La$_2$AuAs$_2$O (#12), holes; r²SCAN + spin-orbit coupling (remark: The undoped crystal's own electrons and holes change the coefficient by 10 μV/K or more up to 10¹⁹ per cm³ at 300 K, up to 10²⁰ at 600 K and up to 10²⁰ at 900 K, and the second set's often at heavier doping and lower temperature too. Those values, of which some even have their sign reversed, hang on the gap, and on giving electrons and holes the same relaxation time. r2SCAN usually makes a gap too narrow. HSE06 gives these bands a gap of 0.27 eV); thermopower S with 1e+18 carriers/cm³ at 300 K 21 μV K⁻¹; thermopower S with 1e+19 carriers/cm³ at 300 K 220 μV K⁻¹; thermopower S with 1e+20 carriers/cm³ at 300 K 87 μV K⁻¹
intermetallic TiCoPtZn (#216); GGA-PBEsol; resistivity at 300 K with current parallel to a 35 μΩ-cm; ρ (I ∥ c) at 300 K 46 μΩ-cm
uranium cobalt phosphide UCo$_2$P$_2$ (#129); r²SCAN; volume per atom 13.8 Å^3/atom
yttrium nickel silicide YNi$_2$Si$_3$ (#139); r²SCAN; ρλ product along the least favorable axis 22.5 ×10⁻¹⁶ Ω m²
Ba2CoSi2O7 (P-421m), (100) surface, ending in O over Ba; r²SCAN+U; specific surface energy 1.11 J m⁻²
V3Cr5 (P4/mmm); r²SCAN; second-order elastic constant C$_{12}$ 46.7 GPa; second-order elastic constant C$_{13}$ 36.9 GPa; second-order elastic constant C$_{33}$ 268 GPa; second-order elastic constant C$_{44}$ 64.4 GPa; second-order elastic constant C$_{66}$ 68.5 GPa
BaSrPd4Si2 (P-6m2); r²SCAN; shortest Pd–Si bond length 2.52 Å; shortest Sr–Pd bond length 3.19 Å; shortest Ba–Pd bond length 3.37 Å
intermetallic V$_7$Ru$_5$ (#65); r²SCAN; magnetization M 0.17 μB per atom
ordered CsPbBr$_{0.5}$Cl$_{2.5}$ (#8); GGA-PBEsol; average electronic part of the relative permittivity 3.701; direction-averaged n(0) 1.924
C$_6$H$_6$INO (#4); HSE06+D3(BJ) (remark: doubtful); effective mass of electrons 4.03 m₀
Si(111) with a Sb overlayer; r²SCAN with HSE06 band edges; Schottky barrier height for electrons 0.353 eV; Schottky barrier height for holes 0.766 eV [experiment: Sb on Si: Schottky barrier for electrons 0.3 eV (100 to 200 K, n-type, polycrystalline contact, (111) and (100) faces, C-V), Schottky barrier for holes 0.73 eV (p-type, polycrystalline contact)]
hexagonal CdS(10$\bar{1}$0)/LaCuOS(001) interface; r²SCAN+rVV10 with HSE06 band edges; valence band offset E$_v$(CdS) − E$_v$(LaCuOS) -1.39 eV; conduction band offset E$_c$(CdS) − E$_c$(LaCuOS) -2.05 eV
zirconium copper germanide ZrCuGe$_2$ (#129); r²SCAN; ε$_1$ at 633 nm 4.5; Im(ε) at 633 nm 23
intermetallic Y$_2$CuSn$_2$ (#12); r²SCAN; 4d orbital population per Y atom (occupied states) 2.1; occupied Y 4d band center relative to the Fermi level -2.04 eV; 3d orbital population per Cu atom (occupied states) 9.7; occupied Cu 3d band center relative to the Fermi level -3.37 eV; 5s orbital population per Sn atom (occupied states) 1.4; occupied Sn 5s band center relative to the Fermi level -7.84 eV
TlBSe$_3$ (#9); HSE06 + spin-orbit coupling; intrinsic σ/τ at 900 K 0.00041 ×10¹⁸ per Ω m s
Sn$_2$B$_2$O$_5$ (#1), electron carriers; HSE06 + spin-orbit coupling; peak thermoelectric power factor per relaxation time at 300 K 5.4 ×10¹⁰ W/(m K² s); peak thermoelectric power factor per relaxation time at 600 K 15 ×10¹⁰ W/(m K² s); peak thermoelectric power factor per relaxation time at 900 K 21 ×10¹⁰ W/(m K² s)